DFT results

Task: estimate the r2SCAN+U shifted to the HSE06 gap result for Ca2FeO6W (P-1, #2).
Answer: long-wavelength limit of the optical refractive index n∞ 2.21, electronic part of the relative permittivity (εel) 4.89, real part of the complex refractive index at 589 nm 2.43, optical birefringence (λ → ∞) 0.077, birefringence (λ = 589 nm) 0.279 and direct absorption onset at α = 1 μm⁻¹ 2.20 eV

Task: estimate the r2SCAN shifted to the HSE06 gap result for Cu2HfS4Tl2 (C2/m, #12).
Answer: long-wavelength limit of the optical refractive index n∞ 2.98, electronic part of the relative permittivity (εel) 8.86, real part of the complex refractive index at 589 nm 3.42, optical birefringence (λ → ∞) 0.213, birefringence (λ = 589 nm) 0.255 and direct absorption onset at α = 1 μm⁻¹ 1.49 eV